1. intermetallic TiIrZnAl (space group #216): HSE06+SOC Seebeck coefficient at zero doping and 600 K with 1/τ(E) ∝ DOS(E) 268 μV/K, Seebeck coefficient at zero doping and 900 K with 1/τ(E) ∝ DOS(E) 127 μV/K
2. Bi$_{3}$O$_{3}$S (space group #148): HSE06+SOC Seebeck coefficient at zero doping and 300 K with 1/τ(E) ∝ DOS(E) -28 μV/K, Seebeck coefficient at zero doping and 600 K with 1/τ(E) ∝ DOS(E) -15 μV/K, Seebeck coefficient at zero doping and 900 K with 1/τ(E) ∝ DOS(E) -4 μV/K
3. molybdenite (MoS$_{2}$) (space group #194): HSE06+SOC Seebeck coefficient at zero doping and 900 K with 1/τ(E) ∝ DOS(E) 690 μV/K
4. Ag$_{6}$GeO$_{4}$(SO$_{4}$) (space group #141): r2SCAN+SOC (remark: The undoped crystal's own electrons and holes change the coefficient by 10 μV/K or more up to 10²⁰ per cm³ at 300 K, up to 10²⁰ at 600 K and up to 10²¹ at 900 K, and the second set's often at heavier doping and lower temperature too. Those values, of which some even have their sign reversed, hang on the gap, and on giving electrons and holes the same relaxation time. r2SCAN can close a real gap. HSE06 gives these bands a gap of 0.78 eV) Seebeck coefficient at zero doping and 600 K with 1/τ(E) ∝ DOS(E) -104 μV/K, Seebeck coefficient at zero doping and 900 K with 1/τ(E) ∝ DOS(E) -104 μV/K
5. SbSe$_{2}$ (space group #12): HSE06+SOC Seebeck coefficient at zero doping and 600 K with 1/τ(E) ∝ DOS(E) -876 μV/K, Seebeck coefficient at zero doping and 900 K with 1/τ(E) ∝ DOS(E) -568 μV/K
6. Bi$_{3}$ScS$_{6}$ (bismuth scandium sulfide) (space group #11): HSE06+SOC Seebeck coefficient at zero doping and 600 K with 1/τ(E) ∝ DOS(E) -479 μV/K, Seebeck coefficient at zero doping and 900 K with 1/τ(E) ∝ DOS(E) -324 μV/K